DFT results

With DFT (r2SCAN), we obtain for Bi1 Ge1 Te4 (P-3m1, No. 164) a cell volume of 393.8 Å³, a number of formula units Z of 2 and a volume per atom of 32.82 Å³.
With DFT (PBE), we obtain for In3 Mn2 Rh2 Sb1 (Pm, No. 6) a cell volume of 146.7 Å³ and a number of formula units Z of 1.
Calculations on Ba1 I1 K1 O6 Sr1 (R3, No. 146) with MACE-MPA-0 (machine-learned potential) yield a cell volume (hexagonal axes, Z = 3) of 570.2 Å³.
With DFT (r2SCAN), we obtain for Al2 Ge2 O7 (C2/c, No. 15) a cell volume (Z = 4) of 494.1 Å³ and a volume per atom of 11.23 Å³.
Calculations on Ca2 H3 O6 P1 (P-62m, No. 189) with DFT (LDA) yield a cell volume (Z = 1) of 116.4 Å³.
Calculations on O6 Ru1 Sn1 Sr2 (I4/m, No. 87) with DFT (PBEsol) yield a cell volume (Z = 2) of 253.4 Å³ and a volume per atom of 12.67 Å³.
Calculations on 2H-TaS2 (P63/mmc) with r2SCAN+rVV10 yield a cell volume of 118.2 Å³, a number of formula units Z of 2 and a volume per atom of 19.70 Å³.
Calculations on C2 Hf2 N1 Zr1 (I4mm, No. 107) with DFT (PBEsol) yield a cell volume (12 atoms) of 145.5 Å³.
With DFT (r2SCAN), we obtain for Ru2 V1 (Immm, No. 71) a cell volume (Z = 2) of 81.00 Å³.
With MACE-MPA-0 (machine-learned potential), we obtain for Cr1 V4 (R-3m, No. 166) a cell volume (hexagonal axes) of 193.3 Å³ and a number of atoms in the cell of 15.
Calculations on In5 La1 Re1 (P4/mmm, No. 123) with SCAN+rVV10 yield a cell volume (Z = 1) of 169.0 Å³.
Calculations on B2 AuCd (Pm-3m, No. 221) with r2SCAN+rVV10 yield a cell volume (2 atoms) of 37.34 Å³ and a volume per atom of 18.67 Å³.